DFT results

crystal	space group	case	theory	lowest zone-center optical phonon frequency from r2SCAN (imaginary modes shown as negative) [cm-1]	highest optical phonon frequency at the Gamma point calculated with r2SCAN without LO/TO splitting [cm-1]	lowest r2SCAN phonon frequency at zone-boundary points q = G/2 (negative if imaginary) [cm-1]	softest unstable phonon frequency calculated with the r2SCAN functional (negative, or 0 if there is none) [cm-1]	ω_max (r2SCAN) [cm-1]	average phonon frequency ⟨ω⟩ calculated with r2SCAN [cm-1]
rhombohedral ZrV2H3	#166	element: H	r²SCAN, harmonic	150	1588	109	0	1589	774
monoclinic GeOsSe	#14	element: Ge	r²SCAN+rVV10, harmonic	80	313	74	0	313	190